Simulation summary

crystal & space group & case & functional & frequency below which heat is carried (50%) [cm-1] & frequency below which heat is carried (90%) [cm-1] \\
\hline
MgGa4O7 & C2/c & at 600 K & r2SCAN & 68 & 234 \\
trirutile Cr$_2$MoO$_6$ & - & T = 300 K & r2SCAN+U & 94 & 254 \\
MgMnGa$_4$Se$_8$ & C2, no. 5 & T = 300 K & r2SCAN+rVV10 & 36 & 71 \\
FeGe(BO$_3$)$_2$ & P-1, no. 2 & T = 600 K & r2SCAN+U & 110 & 297 \\
normal spinel manganese gallium oxide & - & T = 600 K & r2SCAN+U & 65 & 215 \\
ZnAuF$_5$ & P-1, no. 2 & T = 300 K & r2SCAN & 47 & 182 \\
Cu$_3$In$_2$(PO$_4$)$_4$ & P2$_1$/c, no. 14 & T = 600 K & r2SCAN & 50 & 110 \\
La$_3$BS$_6$ & Cmc2$_1$, no. 36 & T = 600 K & r2SCAN & 37 & 110 \\